CsRb₂OsO₄ in #119, 189Os Mössbauer parameters by r²SCAN => osmium isomer shift δ_IS (rel. to Ir-189 source) -3.01 mm/s
Na₂Ag₃OsO₆ in #12, 189Os Mössbauer parameters by r²SCAN => osmium isomer shift δ_IS (rel. to Ir-189 source) -1.76 mm/s
CaBeOsO₅ in #15, 189Os Mössbauer parameters by r²SCAN => osmium isomer shift δ_IS (rel. to Ir-189 source) -0.96 mm/s
Ba₂SmOsO₆ in #225, 189Os Mössbauer parameters by r²SCAN => osmium isomer shift δ_IS (rel. to Ir-189 source) -0.22 mm/s
KSr₂OsO₅ in #71, 189Os Mössbauer parameters by r²SCAN => osmium isomer shift δ_IS (rel. to Ir-189 source) 0.00 mm/s
Ag₃OsCl₂F₆ in #12, 189Os Mössbauer parameters by r²SCAN => osmium isomer shift δ_IS (rel. to Ir-189 source) 0.32 mm/s
HfOsP in #189, 189Os Mössbauer parameters by r²SCAN => osmium isomer shift δ_IS (rel. to Ir-189 source) 0.47 mm/s